When holes in NaZn(SO4)F (C2/c) is calculated with r²SCAN + spin-orbit coupling, the (S²σ/τ)_max at T = 300 K is 21 ×10¹⁰ W/(m K² s), the (S²σ/τ)_max at T = 600 K is 25 ×10¹⁰ W/(m K² s) and the (S²σ/τ)_max at T = 900 K is 25 ×10¹⁰ W/(m K² s). When p-type conduction in CuInZrSe$_2$S (#63) is calculated with HSE06 + spin-orbit coupling, the peak thermoelectric power factor per relaxation time at 300 K for a thermopower magnitude of 100 μV/K or more is 7.1 ×10¹⁰ W/(m K² s). We ran r²SCAN + spin-orbit coupling on p-type conduction in Sc$_2$GeO$_5$ (#15) (remark: The holes are so heavy that they may hop rather than move in bands, which the calculation assumes) and found that its (S²σ/τ)_max at T = 300 K is 7.6 ×10¹⁰ W/(m K² s). We ran HSE06 + spin-orbit coupling on p-type conduction in Al$_6$Ge$_5$ (#167) and found that its (S²σ/τ)_max at T = 300 K is 18 ×10¹⁰ W/(m K² s), its (S²σ/τ)_max at T = 600 K is 56 ×10¹⁰ W/(m K² s) and its (S²σ/τ)_max at T = 900 K is 95 ×10¹⁰ W/(m K² s). We ran r²SCAN + spin-orbit coupling on electrons in BiNb3O9 (P21/m) and found that its (S²σ/τ)_max at T = 300 K is 12 ×10¹⁰ W/(m K² s), its (S²σ/τ)_max at T = 600 K is 25 ×10¹⁰ W/(m K² s) and its (S²σ/τ)_max at T = 900 K is 31 ×10¹⁰ W/(m K² s). When negative charge carriers (e⁻) in Sr$_3$(BO$_3$)P (#194) is calculated with HSE06 + spin-orbit coupling, the (S²σ/τ)_max at T = 900 K is 45 ×10¹⁰ W/(m K² s). When holes in CuAlCOCl4 (P-1) is calculated with HSE06 + spin-orbit coupling (remark: The holes are so heavy that they may hop rather than move in bands, which the calculation assumes), the (S²σ/τ)_max at T = 300 K is 4.1 ×10¹⁰ W/(m K² s), the (S²σ/τ)_max at T = 600 K is 4.2 ×10¹⁰ W/(m K² s) and the (S²σ/τ)_max at T = 900 K is 4.1 ×10¹⁰ W/(m K² s). We ran r²SCAN + spin-orbit coupling on negative charge carriers (e⁻) in pyrite-type OsS$_2$ (remark: The undoped crystal's own electrons and holes change the coefficient by 10 μV/K or more up to 10¹⁹ per cm³ at 300 K, up to 10¹⁹ at 600 K and up to 10²⁰ at 900 K, and the second set's often at heavier doping and lower temperature too. Those values hang on the gap, and on giving electrons and holes the same relaxation time. r2SCAN usually makes a gap too narrow. HSE06 gives these bands a gap of 0.67 eV) and found that its (S²σ/τ)_max at T = 300 K is 1.8 ×10¹⁰ W/(m K² s), its (S²σ/τ)_max at T = 600 K is 4.8 ×10¹⁰ W/(m K² s) and its (S²σ/τ)_max at T = 900 K is 8.5 ×10¹⁰ W/(m K² s). We ran r²SCAN + spin-orbit coupling on holes in Ag2AuAlF6 (C2/m) and found that its (S²σ/τ)_max at T = 300 K is 20 ×10¹⁰ W/(m K² s), its (S²σ/τ)_max at T = 600 K is 26 ×10¹⁰ W/(m K² s) and its (S²σ/τ)_max at T = 900 K is 25 ×10¹⁰ W/(m K² s). We ran HSE06 + spin-orbit coupling on holes in Rb2O2H2SeCl4 (Cmc21) and found that its (S²σ/τ)_max at T = 300 K is 8.2 ×10¹⁰ W/(m K² s), its (S²σ/τ)_max at T = 600 K is 18 ×10¹⁰ W/(m K² s) and its (S²σ/τ)_max at T = 900 K is 23 ×10¹⁰ W/(m K² s). When p-type conduction in Sn$_2$B$_2$O$_5$ (#1) is calculated with r²SCAN + spin-orbit coupling (remark: The holes are so heavy that they may hop rather than move in bands, which the calculation assumes), the (S²σ/τ)_max at T = 300 K is 8.3 ×10¹⁰ W/(m K² s), the (S²σ/τ)_max at T = 600 K is 6.8 ×10¹⁰ W/(m K² s) and the (S²σ/τ)_max at T = 900 K is 6.1 ×10¹⁰ W/(m K² s). We ran HSE06 + spin-orbit coupling on negative charge carriers (e⁻) in SrCuSbOSe$_2$ (#11) and found that its (S²σ/τ)_max at T = 300 K is 12 ×10¹⁰ W/(m K² s), its (S²σ/τ)_max at T = 600 K is 24 ×10¹⁰ W/(m K² s) and its (S²σ/τ)_max at T = 900 K is 35 ×10¹⁰ W/(m K² s). We ran r²SCAN + spin-orbit coupling on p-type conduction in AuIn$_5$S$_8$ (#216) (remark: The undoped crystal's own electrons and holes change the coefficient by 10 μV/K or more up to 10²⁰ per cm³ at 300 K, up to 10²⁰ at 600 K and up to 10²¹ at 900 K, and the second set's often at heavier doping and lower temperature too. Those values, of which some even have their sign reversed, hang on the gap, and on giving electrons and holes the same relaxation time. r2SCAN usually makes a gap too narrow. HSE06 gives these bands a gap of 0.56 eV) and found that its (S²σ/τ)_max at T = 300 K is 24 ×10¹⁰ W/(m K² s), its (S²σ/τ)_max at T = 600 K is 33 ×10¹⁰ W/(m K² s) and its (S²σ/τ)_max at T = 900 K is 33 ×10¹⁰ W/(m K² s). We ran r²SCAN + spin-orbit coupling on p-type conduction in Hf$_3$N$_4$ (#12) (remark: The undoped crystal's own electrons and holes change the coefficient by 10 μV/K or more up to 10¹⁸ per cm³ at 900 K, and the second set's often at heavier doping and lower temperature too. Those values hang on the gap, and on giving electrons and holes the same relaxation time. r2SCAN usually makes a gap too narrow. HSE06 gives these bands a gap of 1.88 eV) and found that its (S²σ/τ)_max at T = 300 K is 16 ×10¹⁰ W/(m K² s), its (S²σ/τ)_max at T = 600 K is 42 ×10¹⁰ W/(m K² s) and its (S²σ/τ)_max at T = 900 K is 71 ×10¹⁰ W/(m K² s). We ran r²SCAN + spin-orbit coupling on p-type conduction in tetragonal SiS$_2$ and found that its (S²σ/τ)_max at T = 300 K is 17 ×10¹⁰ W/(m K² s), its (S²σ/τ)_max at T = 600 K is 40 ×10¹⁰ W/(m K² s) and its (S²σ/τ)_max at T = 900 K is 51 ×10¹⁰ W/(m K² s). When electrons in Ag2BeSnS4 (I-4) is calculated with HSE06 + spin-orbit coupling, the (S²σ/τ)_max at T = 300 K is 1.9 ×10¹⁰ W/(m K² s), the (S²σ/τ)_max at T = 600 K is 5.3 ×10¹⁰ W/(m K² s) and the (S²σ/τ)_max at T = 900 K is 12 ×10¹⁰ W/(m K² s). When p-type conduction in Li$_2$ZnGeO$_4$ (#31) is calculated with r²SCAN + spin-orbit coupling, the (S²σ/τ)_max at T = 300 K is 18 ×10¹⁰ W/(m K² s), the (S²σ/τ)_max at T = 600 K is 24 ×10¹⁰ W/(m K² s) and the (S²σ/τ)_max at T = 900 K is 24 ×10¹⁰ W/(m K² s). We ran HSE06 + spin-orbit coupling on negative charge carriers (e⁻) in MgBe$_2$Se$_3$ (#9) and found that its peak thermoelectric power factor per relaxation time at 300 K for a thermopower magnitude of 100 μV/K or more is 2.7 ×10¹⁰ W/(m K² s) and its peak thermoelectric power factor per relaxation time at 600 K for a thermopower magnitude of 100 μV/K or more is 19 ×10¹⁰ W/(m K² s). When negative charge carriers (e⁻) in Sb$_2$Se$_2$S (#160) is calculated with r²SCAN + spin-orbit coupling (remark: The undoped crystal's own electrons and holes change the coefficient by 10 μV/K or more up to 10¹⁸ per cm³ at 600 K and up to 10¹⁹ at 900 K, and the second set's often at heavier doping and lower temperature too. Those values hang on the gap, and on giving electrons and holes the same relaxation time. r2SCAN usually makes a gap too narrow. HSE06 gives these bands a gap of 0.55 eV), the peak thermoelectric power factor per relaxation time at 300 K for a thermopower magnitude of 100 μV/K or more is 2.9 ×10¹⁰ W/(m K² s) and the peak thermoelectric power factor per relaxation time at 600 K for a thermopower magnitude of 100 μV/K or more is 9.2 ×10¹⁰ W/(m K² s). We ran HSE06 + spin-orbit coupling on holes in Zr(HPO3)2 (P-3) and found that its (S²σ/τ)_max at T = 300 K is 10 ×10¹⁰ W/(m K² s), its (S²σ/τ)_max at T = 600 K is 20 ×10¹⁰ W/(m K² s) and its (S²σ/τ)_max at T = 900 K is 27 ×10¹⁰ W/(m K² s). We ran HSE06 + spin-orbit coupling on electrons in UTiNb2O10 (Fddd) (remark: The electrons are so heavy that they may hop rather than move in bands, which the calculation assumes) and found that its (S²σ/τ)_max at T = 300 K is 2.6 ×10¹⁰ W/(m K² s), its (S²σ/τ)_max at T = 600 K is 1.7 ×10¹⁰ W/(m K² s) and its (S²σ/τ)_max at T = 900 K is 1.2 ×10¹⁰ W/(m K² s). When negative charge carriers (e⁻) in LaTiTaO$_6$ (#5) is calculated with HSE06 + spin-orbit coupling (remark: The electrons are so heavy that they may hop rather than move in bands, which the calculation assumes), the (S²σ/τ)_max at T = 300 K is 8.0 ×10¹⁰ W/(m K² s), the (S²σ/τ)_max at T = 600 K is 10 ×10¹⁰ W/(m K² s) and the (S²σ/τ)_max at T = 900 K is 9.9 ×10¹⁰ W/(m K² s). When electrons in ThOSe (P4/nmm) is calculated with HSE06 + spin-orbit coupling, the (S²σ/τ)_max at T = 300 K is 3.1 ×10¹⁰ W/(m K² s), the (S²σ/τ)_max at T = 600 K is 8.5 ×10¹⁰ W/(m K² s) and the (S²σ/τ)_max at T = 900 K is 15 ×10¹⁰ W/(m K² s). When electrons in cubic Rb2TiF6 (Fm-3m) is calculated with HSE06 + spin-orbit coupling (remark: The electrons are so heavy that they may hop rather than move in bands, which the calculation assumes), the (S²σ/τ)_max at T = 300 K is 5.4 ×10¹⁰ W/(m K² s), the (S²σ/τ)_max at T = 600 K is 3.4 ×10¹⁰ W/(m K² s) and the (S²σ/τ)_max at T = 900 K is 2.4 ×10¹⁰ W/(m K² s). We ran HSE06 + spin-orbit coupling on electrons in Ba2HfZrS6 (Fm-3m) and found that its peak thermoelectric power factor per relaxation time at 300 K for a thermopower magnitude of 100 μV/K or more is 13 ×10¹⁰ W/(m K² s). When electrons in YScO3 (R-3) is calculated with HSE06 + spin-orbit coupling, the (S²σ/τ)_max at T = 300 K is 25 ×10¹⁰ W/(m K² s), the (S²σ/τ)_max at T = 600 K is 54 ×10¹⁰ W/(m K² s) and the (S²σ/τ)_max at T = 900 K is 70 ×10¹⁰ W/(m K² s). When p-type conduction in orthorhombic CaTa$_2$O$_6$ is calculated with r²SCAN + spin-orbit coupling (remark: The holes are so heavy that they may hop rather than move in bands, which the calculation assumes), the (S²σ/τ)_max at T = 600 K is 15 ×10¹⁰ W/(m K² s) and the (S²σ/τ)_max at T = 900 K is 18 ×10¹⁰ W/(m K² s). We ran HSE06 + spin-orbit coupling on p-type conduction in ordered BeTe$_{0.5}$S$_{0.5}$ (#122) and found that its peak thermoelectric power factor per relaxation time at 300 K for a thermopower magnitude of 100 μV/K or more is 6.4 ×10¹⁰ W/(m K² s). We ran HSE06 + spin-orbit coupling on electrons in Na2B12H12 (P21/c) and found that its (S²σ/τ)_max at T = 300 K is 3.1 ×10¹⁰ W/(m K² s), its (S²σ/τ)_max at T = 600 K is 8.5 ×10¹⁰ W/(m K² s) and its (S²σ/τ)_max at T = 900 K is 15 ×10¹⁰ W/(m K² s). When electrons in Li2BaMg(PO4)2 (P-3) is calculated with r²SCAN + spin-orbit coupling, the peak thermoelectric power factor per relaxation time at 300 K for a thermopower magnitude of 100 μV/K or more is 3.5 ×10¹⁰ W/(m K² s). We ran r²SCAN + spin-orbit coupling on holes in Al2GeTe (I-42d) and found that its (S²σ/τ)_max at T = 300 K is 10 ×10¹⁰ W/(m K² s), its (S²σ/τ)_max at T = 600 K is 35 ×10¹⁰ W/(m K² s) and its (S²σ/τ)_max at T = 900 K is 61 ×10¹⁰ W/(m K² s). When negative charge carriers (e⁻) in CaVSbO$_6$ (#163) is calculated with HSE06 + spin-orbit coupling, the (S²σ/τ)_max at T = 300 K is 9.4 ×10¹⁰ W/(m K² s), the (S²σ/τ)_max at T = 600 K is 17 ×10¹⁰ W/(m K² s) and the (S²σ/τ)_max at T = 900 K is 22 ×10¹⁰ W/(m K² s).